Computed values

quadruple perovskite CaCu₃Fe₄O₁₂ (space group Im3̄) by r²SCAN+U → elastic stiffness constant C11 334 GPa, elastic stiffness constant C12 133 GPa, elastic stiffness constant C44 93.0 GPa
orthorhombic La₅Bi₄Se (space group Immm) by Eliashberg theory (on r²SCAN's linear response, with PBEsol's spin-orbit correction) → linear specific heat coefficient γ_el (r2SCAN, incl. any SOC correction) 10.31 mJ/(mol K²), anisotropic Eliashberg Tc with the r2SCAN functional (incl. SOC correction, if any) 0.0 K, λ 0.23, T_c (isotropic Migdal–Eliashberg) 0.0 K, product λ⟨ω²⟩ of EPC constant and mean square phonon frequency in r2SCAN, with any SOC correction 33 meV², Allen-Dynes logarithmic average frequency ω_ln (r2SCAN, any SOC correction included) 11.0 meV
cubic ordered CaSi₀.₅Ge₀.₅O₃ (space group Fm3̄m) by DFT-r2SCAN → ρ 4.726 g/cc, ⟨d_NN⟩ 1.950 angstrom, lattice constant a 7.301 angstrom, average distance from the Ca site to its 12 nearest neighbors 2.582 angstrom
tetragonal ScPd₅Al₄ (space group P4/mmm) by DFT-r2SCAN → C_abs/V of a small sphere in water (400–700 nm) 32 μm²/μm³, C_abs/V of a small sphere in water (700–1350 nm) 3.7 μm²/μm³